Simulation summary

Y5ScIn6 in Immm, orthorhombic, (0 1 1)-oriented surface, terminated by a half-occupied layer of Y, with In, Y and In beneath
functional: r²SCAN
surface energy: 1.05 J/m2

Ca2AgCd in Fm-3m
functional: HSE12s
bulk modulus: 32 GPa

Sr2ZnTeO6 in C2/m, monoclinic
functional: r²SCAN
density: 6.13 g/cm³
energy above competing phases: 6 meV/atom
cohesive energy: 4.67 eV/atom

TiTaO4 in Cmmm, orthorhombic
functional: r²SCAN
magnetisation: 0.15 T
spin polarisation at Fermi level: 73 %

CaPtO3 in P21/m
functional: r²SCAN
formation energy: -1.78 eV/atom

LaMg2(111) on a hexagonal GaN(10-10) substrate
functional: r2SCAN+rVV10
shortest distance across: 2.64 Å
interface dipole: -0.91 eV

Rb2BeF4 in Pnma
functional: HSE06
electronic permittivity: 1.97
refractive index: 1.40
birefringence: 0.004
reflectance below the gap: 0.028
electronic polarisability: 6.64 Å³ per formula unit
observed: refractive index 1.383

rhombohedral perovskite lanthanum gallate, substitutional vanadium impurity at the Ga site, 1 out of 8
functional: PBEsol
net spin moment of the cell: 2 μB
largest spin moment on one atom: 1.482 μB

ErTa3O9 in P21/m, monoclinic
functional: r²SCAN
bulk modulus: 154 GPa

Ac3Ga5SnO14 in P321, trigonal, recoil-free γ-ray resonance absorption by tin-119
functional: r²SCAN
isomer shift against CaSnO3 or SnO2 (Sn): 0.10 mm/s
quadrupole splitting (Sn): 0.34 mm/s
field gradient Vzz (Sn): -4.07 ×10²¹ V/m²
field gradient's asymmetry (Sn): 0.00

Ca4MnNb3N8 in R-3m
functional: r²SCAN
volume: 12.1 Å³/atom

Sr2Ga3Al4Ge in P-4m2, tetragonal
functional: r²SCAN
field gradient Vzz (Sr): 1.47 ×10²¹ V/m²
field gradient's asymmetry (Sr): 0.63
quadrupole coupling size (Sr): 10.8 MHz
highest NQR line (Sr): 1.75 MHz
field gradient Vzz (Ge): -9.27 ×10²¹ V/m²
field gradient's asymmetry (Ge): 0.00